According to LDA, graphite (C) (P63/mmc) (+4.5% shear strain between [1-100] and [11-20]) has a ΔE vs. the undeformed cell of 22.83 meV atom⁻¹ and a shear stress σ_s of 19.42 GPa. According to Tersoff (force field), wurtzite GaN (P63mc) (-2.25% biaxial strain in the (0001) plane, other dimensions held) has a ΔE vs. the undeformed cell of 19.02 meV atom⁻¹ and a mean in-plane stress (negative in compression) of -12.49 GPa. According to PBEsol, LaSb5O12 (R-3m, rhombohedral) (+1.5% biaxial strain in the (0001) plane) has a ΔE vs. the undeformed cell of 4.381 meV atom⁻¹ and a mean in-plane stress (negative in compression) of 3.491 GPa. According to PBE, AlH3 (R-3c) (+1.5% biaxial strain in the (0001) plane) has a ΔE vs. the undeformed cell of 0.308 meV atom⁻¹ and a mean in-plane stress (negative in compression) of 0.679 GPa. At the MACE-MPA-0 (machine-learned potential) level, CoAg2Al3 (P3m1, trigonal) (-1% uniaxial strain along [1-100]) shows a ΔE vs. the undeformed cell of 0.472 meV atom⁻¹ and an axial stress under uniaxial loading (tensile positive) of -1.000 GPa. At the MACE-MPA-0 (machine-learned potential) level, NaNO2 (Imm2) (+1% biaxial strain in the (010) plane) shows a ΔE vs. the undeformed cell of 0.355 meV atom⁻¹ and a mean in-plane stress (negative in compression) of 0.389 GPa. According to optB88-vdW, InBPSb (R3m, rhombohedral) (+3% biaxial strain in the (0001) plane, other dimensions held) has a ΔE vs. the undeformed cell of 19.18 meV atom⁻¹ and a mean in-plane stress (negative in compression) of 4.136 GPa. According to PBEsol, CdO (cadmium oxide) (Fm-3m, cubic) (-0.75% biaxial strain in the (111) plane) has a ΔE vs. the undeformed cell of 0.901 meV atom⁻¹ and a mean in-plane stress (negative in compression) of -1.509 GPa. According to PBE, wurtzite ZnO (P63mc) (-1.6% biaxial strain in the (0001) plane) has a ΔE vs. the undeformed cell of 4.392 meV atom⁻¹ and a mean in-plane stress (negative in compression) of -3.462 GPa. According to PBEsol, a sheet of SnGeHf2O6 (+1.5% biaxial strain in its plane) (remark: doubtful: two programs disagree under PBEsol) has a ΔE vs. the undeformed cell of 4.469 meV atom⁻¹. At the LAK level, A-type lanthanum oxide (-2.4% uniaxial strain along [0001]) shows a ΔE vs. the undeformed cell of 3.112 meV atom⁻¹ and an axial stress under uniaxial loading (tensile positive) of -2.134 GPa. At the GFN1-xTB (tight binding) level, InGaN2 (R3m) (+3.6% uniaxial strain along [0001]) shows a ΔE vs. the undeformed cell of 7.163 meV atom⁻¹ and an axial stress under uniaxial loading (tensile positive) of 4.345 GPa.